formula; symmetry; case; functional; remark; result; observed
V4TiMnO12; C2; -; r2SCAN+U; -; net magnetic moment μ 0.00 Bohr magnetons per atom; -
VTlCs2Se4; I-42m; -; r2SCAN meta-GGA; -; calculated E_gap 1.85 eV; -
polarite (BiPd); -; -; r2SCAN meta-GGA; -; E_form -0.26 eV per atom; -
SiGe(001)–Ti3Cu4 interface; -; -; r2SCAN with HSE06 band edges; this method failed its lab check; "electron Schottky barrier 0.59 eV; hole Schottky barrier 0.44 eV"; -
MgGeAs2(001)/SmSF(001) heterointerface; -; -; r2SCAN+rVV10 with HSE06 band edges; 4f levels left out; "VBO (MgGeAs2 − SmSF) 1.97 eV; CBO (MgGeAs2 − SmSF) 1.44 eV"; -
Pb4SSe2Te; R3m; -1.5% biaxial strain in the (11-20) plane; GGA-PBEsol; -; lowest zone-center optical phonon frequency (negative if imaginary) 36.90 1/cm; -
In6MgCa2; P6/mmm; -; r2SCAN meta-GGA; -; "reflectivity for light of wavelength 450 nm 71 %; reflectivity for light of wavelength 550 nm 72 %; reflectivity for light of wavelength 633 nm 74 %; reflectivity for light of wavelength 650 nm 74 %"; -
Ag4Pd5; I4/mmm; neutral Ag-site vacancy, 27-atom cell, Ag-rich; r2SCAN meta-GGA; -; energy of formation 1.41 eV; -
Hf2SnN; R3m; -; GGA-PBEsol; -; "directionally averaged resistivity–mean free path product 12.92 10⁻¹⁶ Ω m²; product of resistivity and electron mean free path in the ab plane 10.09 10⁻¹⁶ Ω m²; ρ_0 × λ (∥ c) 29.54 10⁻¹⁶ Ω m²; Poisson's ratio ν_H in the Hill approximation 0.275; v_L (polycrystal) 4.716 km s⁻¹; polycrystalline transverse sound velocity 2.627 km s⁻¹"; -
Nb3ScN6; C2/m; -; r2SCAN meta-GGA; -; "mass per unit volume 4.98 g cm⁻³; energy above the lowest-energy combination of other phases 117 meV atom⁻¹; atomization energy per atom 6.41 eV per atom"; -
Ba3Nb2O8(01-12) covered by Ba2SnO4(001); -; -; r2SCAN+rVV10; -; "interface separation energy 0.573 J m⁻²; shortest interatomic distance across the interface 2.57 angstrom; potential step due to the interface dipole -0.424 eV"; -
CrV3; Immm; -; r2SCAN meta-GGA; elastically unstable; "elastic tensor component C44 101 GPa; elastic tensor component C55 37.6 GPa; elastic tensor component C66 -6.1 GPa"; -
Al2PSb; P3m1; -; PBEsol+D3; -; calculated E_gap 0.33 eV; -
Rh2ZrHf3; P4/mmm; -; r2SCAN meta-GGA; -; "Hf 5d electron count per atom (filled states) 2.9; mean energy of the filled hafnium 5d states measured from the Fermi level -2.46 eV; Zr 4d electron count per atom (filled states) 3.2; mean energy of the filled zirconium 4d states measured from the Fermi level -1.36 eV; Rh 4d electron count per atom (filled states) 8.3; mean energy of the filled rhodium 4d states measured from the Fermi level -3.33 eV"; -
clathrate-I silicon; -; -; r2SCAN meta-GGA; -; "phonon cut-off frequency ν_max 484 1/cm; first moment of the normalized phonon density of states 327 1/cm; Debye temperature from the mean lattice vibrational frequency 627 K; widest gap in the phonon density of states 8 1/cm; vibrational zero-point energy 60.7 meV atom⁻¹; constant-volume specific heat (Cv, 298 K) 0.711 J/(g K)"; Si (phase not stated): Debye temperature = 645 K (low temperature limit)
NiCu2Rb3Br8; P21/m; -; r2SCAN+U+rVV10; -; "first-neighbor distance r(Cu–Br) 2.29 angstrom; first-neighbor distance r(Ni–Br) 2.52 angstrom; first-neighbor distance r(Rb–Br) 3.28 angstrom"; -
(100)-oriented Sc5Te8 surface; C2/m; -; r2SCAN meta-GGA; -; E_surf 0.45 J m⁻²; -
UAs2S6; P42/m; -; r2SCAN+rVV10; -; "S 3p electron count per atom (filled states) 4.3; VBM-referenced center of mass of the occupied S 3p partial DOS -2.45 eV"; -
zinc tetracyanoborate; P-3m1; -; r2SCAN+rVV10 and r2SCAN; -; "wavenumber of the most intense infrared band 963 1/cm; integrated intensity of the strongest infrared absorption band 598 km/mol; combined IR intensity of all vibrational modes 1656 km/mol; max. polar LO freq. 2344 1/cm"; -
Zr3La4O12; P1; Nb dopant on a Zr site, site 1a at 0.72 0.41 0.88; r2SCAN with HSE06 band edges; -; "number of unpaired electrons (q = +1) 0.00; number of unpaired electrons (q = 0) 1"; -
Hg3SeTe2; Imm2; -; GGA-PBEsol; "metallic, and in good metals electrons carry most of the heat; the lattice part leaves out scattering by electrons, so may be too high"; "lowest zone-center optical phonon frequency (negative if imaginary) 21.01 1/cm; directionally averaged lattice thermal conductivity κ_L at room temperature 1.242 W m⁻¹ K⁻¹; Tr(κ_L)/3 at room temperature with zero isotopic mass variance 1.243 W m⁻¹ K⁻¹"; -
Fe4Y3Si4; I-43m; neutral Xe interstitial, 33-atom cell; r2SCAN meta-GGA; -; electronic density of states near the Fermi level (within about 0.4 eV) 0.637 states/eV per atom; -
BiCuP2Se6; P-31c; -; r2SCAN+rVV10; -; "Bi 6s electron count per atom (filled states) 2.0; VBM-referenced center of mass of the occupied Bi 6s partial DOS -10.93 eV; Bi 6p electron count per atom (filled states) 2.3; Cu 3d electron count per atom (filled states) 9.8; VBM-referenced center of mass of the occupied Cu 3d partial DOS -1.41 eV; P 3p electron count per atom (filled states) 3.1"; -
Ba2CaCuGa2F14; C2/c; -; r2SCAN meta-GGA; -; "rms vibrational amplitude of barium along a single axis at T = 298 K 0.098 angstrom; rms vibrational amplitude of calcium along a single axis at T = 298 K 0.089 angstrom; rms vibrational amplitude of copper along a single axis at T = 298 K 0.090 angstrom; rms vibrational amplitude of gallium along a single axis at T = 298 K 0.082 angstrom; rms vibrational amplitude of fluorine along a single axis at T = 298 K 0.116 angstrom"; -